Computed values

Task: estimate the DFT-r2SCAN result for the (10-10) face of Ba3Ir(CN)3 (space group P63/m, No. 176) (terminated by N over Ba).
Answer: outer atoms move out from slab middle (N) -0.09 Å

Q: What does DFT-r2SCAN give for the (001) face of KNaMoO2F4 (space group P4/nmm, No. 129) (terminated by O over Na)?
A: The outer atoms move out from slab middle (O) is 0.01 Å.

Q: What does DFT-r2SCAN give for the (010) face of barium metaniobate (space group Pbam, No. 55) (terminated by a half-occupied layer of Ba over O)?
A: The outer atoms move out from slab middle (Ba) is -0.63 Å.

Task: estimate the DFT-r2SCAN result for the (110) surface of PtVO4 (space group I41md) (ending in 2 O over PtV).
Answer: outer atoms move out from slab middle (O) 0.06 Å

Q: What does DFT-r2SCAN give for the (001) face of Ti2Ni2GaSb (space group I-42d, No. 122) (terminated by a half-occupied layer of Ni over Ti)?
A: The outer atoms move out from slab middle (Ni) is -0.22 Å.

Q: What does DFT-r2SCAN give for the (101) face of Sr2CoOsO6 (space group I4/m, No. 87) (terminated by a half-occupied layer of Co over O)?
A: The outer atoms move out from slab middle (Co) is -0.61 Å.

Q: What does DFT-r2SCAN give for the (100) face of Sr2Sn (space group Pnma, No. 62) (terminated by Sr over Sr)?
A: The outer atoms move out from slab middle (Sr) is -0.54 Å.

Q: What does DFT-r2SCAN give for the (101) surface of Tl3B3S10 (space group P-1) (ending in Tl over 2 Tl)?
A: The outer atoms move out from slab middle (Tl) is -0.17 Å.

Task: estimate the DFT-r2SCAN result for the (010) face of CaPtSi (space group P21/c, No. 14) (terminated by Pt over CaSi).
Answer: outer atoms move out from slab middle (Pt) -0.19 Å

Q: What does DFT-r2SCAN give for the (110) face of LiLa4CuO8 (space group Cmmm, No. 65) (terminated by a half-occupied layer of Li over La)?
A: The outer atoms move out from slab middle (Li) is -0.32 Å.

Q: What does r²SCAN+U give for the (101) face of Sn2MoO6 (space group P42/mnm, No. 136) (terminated by O over Sn, O, O and Mo)?
A: The outer atoms move out from slab middle (O) is -0.10 Å.

Task: estimate the DFT-r2SCAN result for the (100) face of Sc2(SeO3)(SeO4)(TeO3) (space group P21/c, No. 14) (terminated by a half-occupied layer of O over a half-occupied layer of O and Te).
Answer: outer atoms move out from slab middle (O) -0.46 Å

Task: estimate the DFT-r2SCAN result for the (100) face of MnCoAl2 (space group P4/mmm, No. 123) (terminated by a half-occupied layer of Al over MnCo).
Answer: outer atoms move out from slab middle (Al) -0.02 Å

Q: What does DFT-r2SCAN give for the (110) face of cubic perovskite strontium ferrate(IV) (terminated by a half-occupied layer of O over SrFeO)?
A: The outer atoms move out from slab middle (O) is -0.26 Å.

Q: What does DFT-r2SCAN give for the (010) face of Gd2Zn(SO4)2(TeO3)2 (space group P-1, No. 2) (terminated by O over O and OTe)?
A: The outer atoms move out from slab middle (O) is -0.14 Å.

Task: estimate the DFT-r2SCAN result for the (10-10) face of LaPdSbO6 (space group P-31c, No. 163) (terminated by a half-occupied layer of La2O4 over PdSb).
Answer: outer atoms move out from slab middle (La) -0.32 Å

Q: What does DFT-r2SCAN give for the (001) face of NbCoSi (space group Pnma, No. 62) (terminated by Co over Si)?
A: The outer atoms move out from slab middle (Co) is -0.25 Å.

Task: estimate the DFT-r2SCAN result for the (110) face of C1b MnAuSb (terminated by MnAuSb over MnAuSb).
Answer: outer atoms move out from slab middle (Mn) -0.57 Å, outer atoms move out from slab middle (Au) -0.10 Å and outer atoms move out from slab middle (Sb) 0.30 Å

Task: estimate the DFT-r2SCAN result for the (110) surface of Ba2RhN2 (space group I4/mmm) (ending in Ba2RhN2 over Ba2RhN2).
Answer: outer atoms move out from slab middle (Ba) -0.11 Å, outer atoms move out from slab middle (N) -0.20 Å and outer atoms move out from slab middle (Rh) 0.12 Å

Task: estimate the DFT-r2SCAN result for the (110) face of Au4Ga (space group Cmmm, No. 65) (terminated by Au over Au and Ga).
Answer: outer atoms move out from slab middle (Au) -0.52 Å

Task: estimate the DFT-r2SCAN result for the (010) face of Ba3Ag4Au2 (space group C2/m, No. 12) (terminated by Ba3Ag4Au2 over Ba3Ag4Au2).
Answer: outer atoms move out from slab middle (Ba) -0.20 Å, outer atoms move out from slab middle (Ag) 0.02 Å and outer atoms move out from slab middle (Au) -0.10 Å

Task: estimate the r²SCAN+rVV10 result for the (100) face of Ba2InAlSe5 (space group Cmc21, No. 36) (terminated by Ba2InAlSe5 over Ba2InAlSe5).
Answer: outer atoms move out from slab middle (In) -0.61 Å and outer atoms move out from slab middle (Al) -0.58 Å

Task: estimate the r²SCAN+U result for the (131) surface of Na3Mn2SbO6 (space group C2/m) (ending in O over Na3Mn2SbO4).
Answer: outer atoms move out from slab middle (O) -0.13 Å

Task: estimate the r²SCAN+rVV10 result for the (10-1) face of Ti2Se9 (space group P-1, No. 2) (terminated by Se over Se and Se).
Answer: outer atoms move out from slab middle (Se) 0.02 Å